Computed values

Formula  Space group  Functional  Opposite-spin valence band edge below the VBM [eV]  Spin splitting between the conduction band edges [eV]
CsLiRuF6  P312  r²SCAN  0.76  1.77
CdCr2(P2O7)2  P-1  r²SCAN+U  1.07  0.09
Eu2O3  C2/m, no. 12  r²SCAN  1.06  3.57
C6H18Cl2N18NiO4  P3, no. 143  r²SCAN+rVV10  0.10  0.94
CrPaCl6  C2/m, no. 12  r²SCAN+U+rVV10  2.92  0.85
Li2CrF6  P21/c  r²SCAN+U  1.24  1.52
C12H24MnN6O8  P-1, no. 2  r²SCAN+rVV10  1.43  0.04
TlBi2NiO6  R3, no. 146  r²SCAN+U  0.14  1.89
Sr2AgF6  Cmce, no. 64  r²SCAN  0.62  3.52
NiB2S4O16  C2/c, no. 15  r²SCAN+U  0.04  2.49
AcPaMoO6  Pc  r²SCAN  2.23  0.50
Rb2UI2Br4  C2/m, no. 12  r²SCAN+U  0.55  1.06
CeIn2GaI6  R3, no. 146  r²SCAN+U  0.01  0.89
LiMn2Cr3O8  R3m, no. 160  r²SCAN+U  0.28  0.93
Fr2NaNpCl6  Fm-3m  r²SCAN+U  2.37  0.69
Na2Cr2TaSe6  C2/m  r²SCAN  0.88  0.07